Simulation summary

La4FeSb2Se10 (Pbcm) by PBE+D3 (remark: D3 may have made this false; in its own antiferromagnetic order) → magnetic moment 0.00 μB per formula unit